Simulation summary

ordered Si0.5Sn0.5 (R-3m)
functional: GGA-PBEsol
bulk modulus B: 54 GPa